DFT results

LaHfO2N (space group I212121) | r²SCAN (remark: signs depend on the cell's orientation) | electro-optical coefficient r52 5.10 pm/V | electro-optical coefficient r63 4.25 pm/V | electro-optical coefficient r41 2.03 pm/V
LaMnSe3 (space group P21/c, monoclinic) | r²SCAN+rVV10 | effective electron mass at 4° to the c direction 0.22 m_e | electron effective mass at 4° from the normal to the bc plane 2.1 m_e | electron effective mass along b 2.4 m_e